Computed values

| formula | symmetry | system | method | remark | defect formation energy at mid-gap [eV] |
|---|---|---|---|---|---|
| 2H β-gallium monoselenide | - | interstitial hydrogen atom (H_i), at the chemical potential limit most favorable to the defect | r²SCAN+rVV10 with HSE06 band edges | - | 1.76 |
| Ra2B5O9I | Pnn2 | O vacancy, site 4c at 0.23 0.3 0.05, in the growth that favours it most | r²SCAN with HSE06 band edges | further charges may be stable | 1.52 |